[DFT (r2SCAN)] Mn23C6 (Fm-3m), Cd substituting for Mn (3-fold site), 1 in 23 (remark: doubtful): density of states within about 0.4 eV of the Fermi level = 0.587 states/eV per atom, spin polarisation near the Fermi level = 4.49 %, net spin moment of the cell = 3.685 μB, largest spin moment on one atom = 3.610 μB